Calculated properties

Q: What does r²SCAN+D3(BJ) give for SnVS4 (space group P2/m)?
A: The cell volume (Z = 1) is 122.7 Å³.

Q: What does PET-OMAD-S+D3(BJ) (machine-learned potential) give for RbHg2AsSe (space group I-4m2)?
A: The cell volume (Z = 2) is 320.2 Å³.

Task: estimate the HSE06 result for orthorhombic Co2NbNi2Rh (space group Imm2, #44) (remark: doubtful).
Answer: unit cell volume (12 atoms) 150.7 Å³

Task: estimate the r2SCAN result for tetragonal As4Ge3Nb6Ni16 (space group I4/mmm, #139).
Answer: unit cell volume (Z = 2) 731.4 Å³ and volume per atom 12.61 Å³

Q: What does GFN1-xTB (tight binding) give for rhombohedral Si3Sn2 (space group R-3m, #166)?
A: The unit cell volume (hexagonal axes) is 780.6 Å³ and the number of formula units Z is 6.

Task: estimate the SCAN result for 3C-metallic silver.
Answer: volume of the unit cell (4 atoms) 67.77 Å³

Q: What does HSEsol give for monoclinic In15LaSe16Te8 (space group Cm, #8)?
A: The conventional cell volume (80 atoms) is 2789 Å³.

Q: What does HSE06+D3 give for AgInSnSe4 (space group I-4)?
A: The unit cell volume (14 atoms) is 373.9 Å³ and the volume per atom is 26.71 Å³.

Task: estimate the PET-OMat-S+D3(BJ) (machine-learned potential) result for tetragonal BiO2TeY (space group I4mm, #107).
Answer: conventional cell volume 192.8 Å³, number of atoms in the cell 10 and volume per atom 19.28 Å³

Task: estimate the MACE-MPA-0 (machine-learned potential) result for monoclinic KLaO6TiZr (space group P2/m, #10).
Answer: unit-cell volume (10 atoms) 133.0 Å³

Task: estimate the r²SCAN+rVV10 result for rhombohedral Ca2ISb (space group R-3m, #166).
Answer: unit cell volume (hexagonal axes, 12 atoms) 409.9 Å³

Q: What does r²SCAN+D3(BJ)-ATM give for monoclinic MgO6Sr5 (space group C2/m, #12)?
A: The cell volume is 378.0 Å³ and the number of atoms in the cell is 24.

Q: What does r2SCAN give for Fe3GaSi2 (space group P4/mmm)?
A: The cell volume (6 atoms) is 63.68 Å³.

Task: estimate the r²SCAN+rVV10 result for monoclinic Cd3ClHHg2O5 (space group C2/m, #12).
Answer: volume of the unit cell 731.5 Å³ and number of atoms in the cell 48

Task: estimate the r2SCAN result for rhombohedral Ba2InO6Pt (space group R-3m, #166).
Answer: unit cell volume (hexagonal axes) 887.4 Å³ and number of formula units Z 6

Q: What does mBEEF give for V2CSn MAX phase (space group P63/mmc)?
A: The unit cell volume (Z = 2) is 106.1 Å³ and the volume per atom is 13.26 Å³.

Task: estimate the r²SCAN+rVV10 result for tetragonal GeLiMgNaSe4 (space group I-4, #82).
Answer: conventional cell volume 398.1 Å³ and number of formula units Z 2

Q: What does PET-OMAD-S (machine-learned potential) give for hexagonal Sb3Se4 (space group P63/m, #176)?
A: The unit cell volume (14 atoms) is 371.2 Å³.

Q: What does PET-MAD-S 1.6+D3(BJ) (machine-learned potential) give for tetragonal CaCl2H2Na2 (space group P4/mmm, #123)?
A: The volume of the unit cell (7 atoms) is 160.8 Å³.

Q: What does r2SCAN give for Sc3Hf3C5 (space group C2/m)?
A: The cell volume is 620.4 Å³ and the number of atoms in the cell is 44.

Q: What does OFR2 give for HfZr2Ru3 (space group P4/mmm)?
A: The conventional cell volume is 101.2 Å³ and the number of formula units Z is 1.

Task: estimate the PET-MAD-S 1.6 (machine-learned potential) result for monoclinic CoPd3Si4 (space group Pm, #6).
Answer: cell volume V (8 atoms) 111.1 Å³

Task: estimate the r2SCAN result for Cs2ZrW3O12 (space group P4332).
Answer: cell volume 1141 Å³ and number of formula units Z 4

Q: What does r²SCAN+rVV10 give for triclinic IrN2O7 (space group P1, #1)?
A: The unit-cell volume is 1034 Å³, the number of formula units Z is 8 and the volume per atom is 12.93 Å³.